{"compound": "chalcopyrite zinc silicon diphosphide", "method": "r²SCAN", "largest Pockels coefficient [pm/V]": 2.56, "largest n3r [pm/V]": 74.9, "largest n3r over the permittivity along the field [pm/V]": 6.67}